BiAs₂SbSe₂Te₄ [No. 6] by r2SCAN+rVV10 => unit cell volume (20 atoms) 589.1 Å³, volume per atom 29.45 Å³
BaSrZn [No. 216] by rSCAN => unit cell volume (Z = 4) 518.0 Å³
HgTl₅Te₂ [No. 55] by r2SCAN => unit cell volume 511.5 Å³, number of atoms in the cell 16, volume per atom 31.97 Å³
Fe₃Co₂Ni [No. 10] by HSE03 (remark: doubtful: the cell isn't fully relaxed) => unit cell volume 71.76 Å³, number of atoms in the cell 6
Pb₂Si₃ [No. 8] by PBEsol => unit cell volume (20 atoms) 542.8 Å³
MgTi₄N₅ [No. 87] by r2SCAN => unit cell volume (20 atoms) 189.8 Å³
LaCuBiSb [No. 129] by r2SCAN => unit cell volume 207.8 Å³, number of atoms in the cell 8
MgCo₂B₆ [No. 71] by r2SCAN => unit cell volume (Z = 2) 149.9 Å³, volume per atom 8.330 Å³
NaGeNO [No. 29] by PET-MAD-S 1.6 (machine-learned potential) => unit cell volume (Z = 4) 206.6 Å³
CdMgSSe [P3m1] by MACE-MPA-0 (machine-learned potential) => unit cell volume 213.7 Å³, number of formula units Z 2, volume per atom 26.71 Å³
Hf₂V₂CN₃ [No. 123] by PBEsol => unit cell volume 81.97 Å³, number of atoms in the cell 8, volume per atom 10.25 Å³
AlPtCu₂ [No. 10] by EAM (force field) (remark: doubtful: it relaxed to a cell whose proportions differ from the given one's by over 8%) => unit cell volume (4 atoms) 52.38 Å³